Simulation summary

We ran HSE06 + SOC on electrons in Hg3BeSe4 (space group I-42m, No. 121) and found that its Seebeck coefficient α for a doping density of 1e+18/cm³ at 600 K is -262 μV/K and its Seebeck coefficient α for a doping density of 1e+19/cm³ at 600 K is -105 μV/K.